Calculated properties

| Compound | Space group | Case | Theory | Remark | Result |
|---|---|---|---|---|---|
| tetragonal SrCe2S4 | I-42d | - | DFT (r2SCAN) | - | ΔE_f -2.4 eV atom⁻¹ |
| cubic Cu3Ni4NbO12 | Im-3 | - | r2SCAN+U | - | reflectivity (450 nm) 27 %; reflectivity (550 nm) 18 %; reflectivity (633 nm) 20 %; reflectivity (650 nm) 22 % |
| I-4 ZnGa2Te4(100) on Ia-3d Y3Al5O12(100) | - | - | r2SCAN+rVV10 with HSE06 band edges | - | E_v(film) - E_v(substrate) 2.38 eV; E_c(film) - E_c(substrate) -2.33 eV |
| trigonal BaSr2TiSn2O9 | P3m1 | - | rigid-ion Morse (force field) | - | volume 13 Å3/atom |
| orthorhombic Sc2GeSe | Fmmm | - | DFT (PBEsol) | - | density of states within about 0.4 eV of the Fermi energy 0.263 states/eV per atom; energy relative to the Pmmn ordering -3.915 meV/atom |
| monoclinic Li4Mn3Sn5O16 | Cm | - | r2SCAN+U | - | volume 11 Å3/atom |
| tetragonal La3Au2Zn | P4/mmm | - | DFT (r2SCAN) | - | ħω_p (intraband, unscreened) 4.41 eV; lowest of the three principal unscreened plasma energies 3.82 eV; energy of the lowest-lying plasmon 11.79 eV; plasmonic quality factor −ε_1/ε_2 at 633 nm 0.34; percentage of solar radiation absorbed by an opaque slab 37 %; visible transmittance T_vis at a film thickness of 10 nm 28 % |
| orthorhombic Ti2Ta2Pt4Al3Cu5 | Fmm2 | - | PET-OMat-S (machine-learned potential) | - | VRH shear modulus G 47.99 GPa; VRH Young's modulus 130.9 GPa; highest zone-center phonon frequency of the computed cell 355.9 cm⁻¹; ν (Hill average) 0.364; isotropic aggregate V_P 4.409 km s⁻¹; transverse wave speed c_T in a polycrystalline solid 2.039 km s⁻¹ |
| B2 PdAl | Pm-3m | - | DFT (PBEsol) | - | density of states within about 0.4 eV of the Fermi energy 0.322 states/eV per atom |
| C40H26K2O8 | C2/c | - | r2SCAN+rVV10 | - | K-site V_zz -2.39 ×10²¹ V/m²; potassium electric field gradient (EFG) asymmetry parameter 0.09; abs(C_Q) for K 3.48 MHz; highest pure quadrupole resonance frequency of potassium 1.74 MHz |
| Rb2KVI6 | R-3 | - | r2SCAN+U+rVV10 | - | number of electrons in occupied 4p states per Rb atom 6.0; VBM-referenced center of mass of the occupied Rb 4p partial DOS -10.00 eV; number of electrons in occupied 3p states per K atom 6.0; VBM-referenced center of mass of the occupied K 3p partial DOS -12.93 eV; number of electrons in occupied 3d states per V atom 3.5; VBM-referenced center of mass of the occupied V 3d partial DOS -1.58 eV |
| monoclinic ScAs3O9 | Cc | - | DFT (r2SCAN) | - | avg. on-site spring constant k of Sc 246 N/m; avg. on-site spring constant k of As 784 N/m; avg. on-site spring constant k of O 292 N/m |
| triclinic Cu2ZnGeTeSe3 | P1 | - | DFT (r2SCAN) | - | ΔE_f -0.4 eV atom⁻¹ |
| Mg3CdO4 | Cmmm | - | DFT (r2SCAN) | - | bulk-to-shear modulus ratio 1.62; compressional wave velocity 7.62 km s⁻¹; transverse acoustic velocity 4.43 km s⁻¹; average sound velocity 4.92 km s⁻¹; Debye temperature 672 K; κ_min 1.9 W m-1 K-1 |
| monoclinic Mg2TaN3 | C2/c | conduction electrons | r2SCAN+SOC | - | S (300 K, doping 1e+18 cm⁻³) -510 uV/K; S (300 K, doping 1e+19 cm⁻³) -314 uV/K; S (300 K, doping 1e+20 cm⁻³) -136 uV/K; S (300 K, doping 1e+21 cm⁻³) -37 uV/K |
| KLuBeSe3 | Cmcm | - | r2SCAN+rVV10 | - | VBM-referenced center of mass of the occupied Se 4p partial DOS -2.11 eV |
| K2UCl5 | Pnma | - | r2SCAN+U shifted to the HSE06 gap | - | index of refraction for a-polarized light (589 nm) 1.76; b-axis refractive index at 589 nm 1.79; refractive index n in the crystallographic c direction at λ = 589 nm 1.77 |
| cubic HfPtNi4 | F-43m | Co_Pt, 1/4 substitution | DFT (PBEsol) | doubtful | density of states within about 0.4 eV of the Fermi energy 1.172 states/eV per atom |
| TiRuPtAl | I-4m2 | - | DFT (r2SCAN) | metallic, and in good metals electrons carry most of the heat | bulk-to-shear modulus ratio 2.01; compressional wave velocity 5.88 km s⁻¹; transverse acoustic velocity 3.22 km s⁻¹; average sound velocity 3.59 km s⁻¹; Debye temperature 439 K; κ_min 1.2 W m-1 K-1 |
| tetragonal BaRh2In2 | P4/nmm | - | DFT (r2SCAN) | - | DOS at E_F 0.45 per eV per atom |
| monoclinic NaInPu2Cl8 | P2/m | - | r2SCAN+U | - | number of electrons in occupied 5s states per In atom 1.9; VBM-referenced center of mass of the occupied In 5s partial DOS -1.84 eV; number of electrons in occupied 5p states per In atom 0.7; number of electrons in occupied 6d states per Pu atom 1.7; number of electrons in occupied 5f states per Pu atom 5.2; VBM-referenced center of mass of the occupied Pu 5f partial DOS -0.96 eV |
| tetragonal Rb2RhCl2F4 | I4/mmm | - | DFT (r2SCAN) | - | electron effective mass 33.00 m_0 |
| monoclinic Cs2BaCu2Cl6 | C2/m | - | r2SCAN+rVV10 | - | abs(C_Q) for Ba 40.2 MHz; highest pure quadrupole resonance frequency of barium 20.1 MHz; Cu-site V_zz 11.8 ×10²¹ V/m²; copper electric field gradient (EFG) asymmetry parameter 0.04; abs(C_Q) for Cu 62.6 MHz; highest pure quadrupole resonance frequency of copper 31.3 MHz |
| MnPSiO | Pmc21 | - | vdW-DF2 | doubtful: it includes the strain energy of another functional's geometry | ΔE_f -0.9 eV atom⁻¹ |
| orthorhombic HfTiB3 | Cmcm | - | DFT (r2SCAN) | - | shortest B–B bond length 1.80 Å; nearest-neighbour bond length d(Ti–B) 2.38 Å; nearest-neighbour bond length d(Hf–B) 2.48 Å |
| tetragonal Li2MgSnTe4 | I-4 | (211) surface plane | r2SCAN+rVV10 | - | surface formation energy 0.5 J/m² |
| monoclinic KNiFe2Cl8 | C2/m | - | r2SCAN+U+rVV10 | - | number of electrons in occupied 3p states per Cl atom 5.6; centroid of the occupied Cl 3p PDOS (E_F = 0) -3.10 eV |
| KAg2VBr6 | P1 | - | hybrid DFT (HSE06) | - | calculated band gap E_g 1.7 eV |
| pyrolusite (manganese dioxide) | - | for T = 300 K | r2SCAN+U | - | median mean free path of heat-carrying phonons 74 nm; median v_g of heat-carrying phonons 4.9 km s⁻¹; median relaxation time of heat-carrying phonons 14 ps |
| monoclinic Rb2Bi2USe6 | C2/m | - | r2SCAN+rVV10 | - | Rb-site V_zz -4.14 ×10²¹ V/m²; rubidium electric field gradient (EFG) asymmetry parameter 0.21; abs(C_Q) for Rb 13.4 MHz; highest pure quadrupole resonance frequency of rubidium 6.73 MHz; Bi-site V_zz -6.42 ×10²¹ V/m²; bismuth electric field gradient (EFG) asymmetry parameter 0.19 |
| Ti2W3Si4 | P21/c | - | DFT (r2SCAN) | - | ε_1 at 633 nm -2.1; imaginary relative permittivity (2nk) at 633 nm 15 |
| luzonite-type InGa3As4 | - | (110) surface plane, terminated by InGaAs2 over Ga2As2, from the bulk band edges | r2SCAN+rVV10 | - | CBM depth below vacuum 4.4 eV |